First-principles data

compound & symmetry & case & functional & remark & result \\
\hline
SnBrI$_{3}$ & P2$_{1}$ & at 1 GPa & HSE06+D3(BJ) & - & calculated bandgap 2.50 eV \\
3R-moly disulfide & - & +3% uniaxial strain along [11-20] & GFN1-xTB (tight binding) & doubtful: it relaxed to a cell whose proportions differ from the given one's by over 8% & strain energy per atom 6.253 meV atom⁻¹; uniaxial stress (tension positive) 3.647 GPa \\
Sr$_{2}$Ca$_{6}$Ir & Fm$\bar{3}$m & - & DFT-r2SCAN & - & shear elastic modulus 9.6 GPa; modulus of elasticity 24.2 GPa; Poisson's ratio (μ) 0.26; calculated density 2.70 g/cc; K 16.6 GPa; elastic anisotropy (universal index) 1.2 \\
TaNi5 & Cmmm & (131) surface, no spin & r2SCAN+rVV10 & - & surface formation energy 2.71 J/m2 \\